rock-salt potassium iodide, Vac$_{I}$ migration, +1 charge state; HSE; energy barrier of the shortest elementary jump (5.02 Å) 0.62 eV